{"compound": "Ti3Hf2Zr3Si8", "space_group": "Pmm2", "method": "PET-OMat-S (machine-learned potential)", "conventional cell volume (16 atoms) [Å³]": 270.4}
{"compound": "GaSc2BN4", "space_group": "Aem2", "method": "PBE", "conventional cell volume [Å³]": 349.3, "number of formula units Z": 4}